DFT results

crystal & symmetry & functional & surface energy [J/m2] \\
\hline
ordered Hg0.5Zn0.5GeAs2(100) surface & I-4 & r2SCAN meta-GGA & 0.61 \\